{"compound": "Cu1 Ni3 Sn4 Sr2", "space_group": "P-4m2, #115", "method": "DFT (r2SCAN)", "enthalpy of formation [eV atom⁻¹]": -0.39}
{"compound": "In3Ga5Sb5As3", "space_group": "Pmm2", "system": "+1.5% biaxial strain in the (100) plane", "method": "DFT (r2SCAN)", "mean atomic volume [Å³/atom]": 29.4}
{"compound": "KCl (110) covered by Pt (001)", "method": "r²SCAN+rVV10 with HSE06 band edges", "n-SBH [eV]": 3.16}
{"compound": "CoNi3Cu2", "system": "(0001) film, about 12 Å thick, with Ru for the outermost Ni", "method": "DFT (r2SCAN)", "spin polarization ratio near the Fermi energy [%]": -48.52, "maximum spin magnetic moment on a single atom [μB]": 2.045}
{"compound": "B2 Cs2 O6 Zr1", "space_group": "R-3m, #166", "method": "TASK", "electron effective mass [m0]": 1.26}
{"compound": "Ca3Zn2Ga3", "space_group": "Cmcm", "method": "DFT (r2SCAN)", "ε′(633 nm)": -7.2, "imaginary part of the dielectric constant at a wavelength of 633 nm": 20}
{"compound": "Co5Pd3", "space_group": "R3m", "system": "(11-20) surface, 5.2 Å film", "method": "DFT (r2SCAN)", "work function Φ [eV]": 4.49}
{"compound": "Ag1 Br4 Ca1 Na1", "space_group": "Imma, #74", "method": "r²SCAN+rVV10", "4d-projected electron count per Ag site in the occupied bands": 9.9, "mean energy of the filled silver 4d states measured from the valence band edge [eV]": -1.60, "4p-projected electron count per Br site in the occupied bands": 5.7, "mean energy of the filled bromine 4p states measured from the valence band edge [eV]": -1.80}
{"compound": "Ba2 Ge2 Si1", "space_group": "C2/m, #12", "method": "DFT (r2SCAN)", "absorption cross section per unit volume of a small sphere in water from 400 to 700 nm [μm²/μm³]": 17, "absorption cross section per unit volume of a small sphere in water from 700 to 1350 nm [μm²/μm³]": 7.7}
{"compound": "Be2 Na4 O5 Rb2", "space_group": "P42/mnm, #136", "method": "DFT (r2SCAN)", "hull distance [meV atom⁻¹]": 0.0, "crystal binding energy relative to isolated atoms [eV atom⁻¹]": 4.02, "ρ [g/cm^3]": 3.29}
{"compound": "Al2 Mg2 N4 Sr1", "space_group": "Cm, #8", "method": "DFT (r2SCAN)", "remark": "signs depend on the cell's orientation", "ionic contribution to the Pockels coefficient r62 [pm/V]": 1.07, "ionic contribution to the Pockels coefficient r21 [pm/V]": 0.29, "ionic contribution to the Pockels coefficient r11 [pm/V]": -0.61, "ionic contribution to the Pockels coefficient r31 [pm/V]": -0.44, "ionic contribution to the Pockels coefficient r53 [pm/V]": -0.21, "ionic contribution to the Pockels coefficient r51 [pm/V]": 0.36}
{"compound": "Ba2 F2 Te1", "space_group": "I4/mmm, #139", "system": "at a temperature of 300 K", "method": "r²SCAN+rVV10", "a-axis lattice thermal conductivity [W m-1 K-1]": 4.8, "κL along b [W m-1 K-1]": 4.8, "lattice thermal conductivity κl in the c direction [W m-1 K-1]": 2.7}
{"compound": "Cu1 Hf1 S4 Sc1", "space_group": "Imma, #74", "system": "substitutional Nb impurity at the Hf site", "method": "r²SCAN with HSE06 band edges", "(+/0) thermodynamic transition level above the valence band edge [eV]": 0.61, "(+/0) thermodynamic transition level below the conduction band edge [eV]": 0.29}
{"compound": "Co2 Ga3 Zr3", "space_group": "P-62m, #189", "method": "PBEsol+DMFT", "largest lasting magnetic moment of any d shell in the paramagnetic regime [μB]": 0.125, "largest instantaneous d-shell magnetic moment [μB]": 1.430, "ratio of the quasiparticle effective mass to the band mass": 1.146}
{"compound": "Ag2 Ge1 Hg1 Se2 Te2", "space_group": "Fmm2, #42", "system": "+3% strain along [100], no Poisson relaxation", "method": "PET-MAD-S 1.6 (machine-learned potential)", "lowest zone-center optical phonon frequency (negative if imaginary) [cm-1]": 14.44}
{"compound": "lead uranate", "space_group": "Pbcm, #57", "system": "substitutional Tl impurity at the Pb site", "method": "hybrid DFT (HSE06)", "(+/-) thermodynamic transition level above the valence band edge [eV]": 0.99, "(+/-) thermodynamic transition level below the conduction band edge [eV]": 2.14}